Calculated properties

| compound | symmetry | theory | result |
|---|---|---|---|
| Sr7CaMn4Fe4O24 | R3m | r2SCAN+U | main component Vzz of the EFG tensor at Ca 0.00 ×10²¹ V/m² |
| CaMgPO4F | C2/c | TM | theoretical lowest direct band-gap energy E_dir 5.802 eV |
| ordered Mg2Ge0.5Si0.5 | R-3m | r2SCAN meta-GGA | average Bader volume of Mg 7.2 Å³; average Bader volume of Ge 49.6 Å³; average Bader volume of Si 49.7 Å³ |
| As2Se2S | C2/m | r2SCAN+rVV10 | shear modulus of elasticity 19.8 GPa; Young's modulus E 47.0 GPa; ν 0.19; ρ 4.76 g/cc; bulk modulus (K) 19.9 GPa; universal anisotropy index (5G_V/GR + KV/KR − 6) 2.2 |